Calculated properties

Formula, Symmetry, System, Method, Result
Ba4Bi2O, I4mm, free carriers (electrons), HSE06+SOC, thermopower at 600 K for a doping level of 1e+18 cm⁻³ -393 μV K⁻¹; thermopower at 600 K for a doping level of 1e+19 cm⁻³ -221 μV K⁻¹; thermopower at 600 K for a doping level of 1e+20 cm⁻³ -92 μV K⁻¹
Li2Ga2GeS6, Fdd2, free carriers (electrons), HSE06+SOC, thermopower at 600 K for a doping level of 1e+18 cm⁻³ -686 μV K⁻¹; thermopower at 600 K for a doping level of 1e+19 cm⁻³ -487 μV K⁻¹; thermopower at 600 K for a doping level of 1e+20 cm⁻³ -291 μV K⁻¹; thermopower at 600 K for a doping level of 1e+21 cm⁻³ -103 μV K⁻¹
SnTa2O6, C2/m, free carriers (electrons), r2SCAN+SOC, thermopower at 600 K for a doping level of 1e+18 cm⁻³ -691 μV K⁻¹; thermopower at 600 K for a doping level of 1e+19 cm⁻³ -493 μV K⁻¹; thermopower at 600 K for a doping level of 1e+20 cm⁻³ -299 μV K⁻¹; thermopower at 600 K for a doping level of 1e+21 cm⁻³ -130 μV K⁻¹
LiDyS2, R-3m, free carriers (electrons), HSE, thermopower at 600 K for a doping level of 1e+18 cm⁻³ -599 μV K⁻¹; thermopower at 600 K for a doping level of 1e+19 cm⁻³ -401 μV K⁻¹; thermopower at 600 K for a doping level of 1e+20 cm⁻³ -211 μV K⁻¹; thermopower at 600 K for a doping level of 1e+21 cm⁻³ -69 μV K⁻¹